Computed values

With r2SCAN, we obtain for the (010) O$_{8}$Pb$_{5}$Te surface [P2$_{1}$/c, no. 14] (remark: on (010), nearest to O) a r2SCAN H$_{2}$(g) dissociative chemisorption barrier of 0.776 eV and a transition-state (TS) energy for H$_{2}$ splitting at the r2SCAN level of 0.78 eV.

Calculations on a (001)-oriented surface of gallium arsenide Ga$_{38}$As$_{33}$ [P$\bar{4}$m2, no. 115] with r2SCAN (remark: on the second side of (001), nearest to Ga) yield a r2SCAN H$_{2}$(g) dissociative chemisorption barrier of 0.49 eV and a transition-state (TS) energy for H$_{2}$ splitting at the r2SCAN level of 0.49 eV.